## Sc3In2Ga2N7 in #160
PBEsol results
unit-cell volume (hexagonal axes): 465.5 Å³
number of formula units Z: 3
volume per atom: 11.08 Å³

## Li8ZnCdN4 in #10
r2SCAN results
unit-cell volume: 148.0 Å³
number of formula units Z: 1

## Ba2GeS4 in #62
r2SCAN results
unit-cell volume (Z = 4): 771.4 Å³

## NbWZr2S8 in P3m1
r²SCAN+D3(BJ) results
unit-cell volume (12 atoms): 246.3 Å³

## hexagonal potassium hexafluorogermanate in #186
r²SCAN+rVV10 results
unit-cell volume (Z = 2): 251.3 Å³
volume per atom: 13.96 Å³

## CaZn2Sb2 in #164
CHGNet 0.3.0 (machine-learned potential) results
unit-cell volume (Z = 1): 131.0 Å³
volume per atom: 26.20 Å³

## Rb3FeSe2I2 in I-4m2
r²SCAN+rVV10 results
unit-cell volume: 533.0 Å³
number of atoms in the cell: 16
volume per atom: 33.31 Å³

## Ga4PSb3 in Cm
PBEsol results
unit-cell volume: 421.9 Å³
number of atoms in the cell: 16

## YCoAl5 in #123
r²SCAN+rVV10 results
unit-cell volume: 118.7 Å³
number of atoms in the cell: 7

## Cu4InBi in P-6m2
PET-OMat-S (machine-learned potential) results
unit-cell volume (Z = 1): 102.6 Å³

## Tl2USi4O12 in C2/c
r2SCAN results
unit-cell volume (Z = 4): 1218 Å³
volume per atom: 16.03 Å³

## ThNiGe in #216
r2SCAN results
unit-cell volume (Z = 4): 253.9 Å³
volume per atom: 21.16 Å³